Computed values

| formula | symmetry | theory | result |
|---|---|---|---|
| Li3Cr2PuS6 | C2/m, monoclinic | r2SCAN shifted to the HSE06 gap | 589 nm index of refraction with vibration direction nearly normal to (001) 2.59; index of refraction at 589 nm along a principal axis tilted 9° from a 2.91; refractive index for 589 nm light polarised parallel to the b-axis 3.15 |
| Ag2MnGeSe4 | Pmn21, orthorhombic | r2SCAN+rVV10 shifted to the HSE06 gap | RI at 589 nm (along a) 2.69; refractive index for 589 nm light polarised parallel to the b-axis 3.17; index of refraction along c at a wavelength of 589 nm 3.07 |
| Tl3Bi2InS6 | C2/m | r2SCAN+rVV10 shifted to the HSE06 gap | refractive index for 589 nm light polarised parallel to the b-axis 4.03; RI at 589 nm (along a) 4.03; RI (λ = 589 nm, ⊥ ab plane) 4.32 |
| Na2NiO2 | Cmc21, orthorhombic | r2SCAN+U shifted to the HSE06 gap | RI at 589 nm (along a) 2.04; refractive index for 589 nm light polarised parallel to the b-axis 1.89; index of refraction along c at a wavelength of 589 nm 1.86 |